Calculated properties

L12 Ni<sub>3</sub>Ge; PBEsol; cell volume V: 43.83 Å³; number of formula units Z: 1; volume per atom: 10.96 Å³
monoclinic La<sub>3</sub>Ge<sub>2</sub>Cl<sub>3</sub> (space group C2/m, monoclinic); r²SCAN+rVV10; conventional cell volume (Z = 2): 407.4 Å³
Fe4SnSe3S2 (space group P1); r²SCAN+rVV10; unit cell volume: 1334 Å³; number of formula units Z: 6
orthorhombic Pd<sub>2</sub>As<sub>2</sub>Se<sub>3</sub> (space group Pmn2<sub>1</sub>, orthorhombic); r2SCAN; unit cell volume (14 atoms): 356.6 Å³
cubic Sc<sub>3</sub>ZrC<sub>3</sub> (space group I4<sub>1</sub>32, cubic); PBEsol; volume of the unit cell (Z = 8): 818.7 Å³
monoclinic BiCuO<sub>2</sub> (space group C2/m, monoclinic); r2SCAN; cell volume: 275.0 Å³; number of atoms in the cell: 16
rhombohedral CdAlAsSe (space group R3m, rhombohedral); HSE06; cell volume (hexagonal axes): 305.9 Å³; number of formula units Z: 3
tetragonal CaZn<sub>2</sub>F<sub>6</sub> (space group P4<sub>2</sub>/mnm, tetragonal); r2SCAN; cell volume V (Z = 2): 231.1 Å³; volume per atom: 12.84 Å³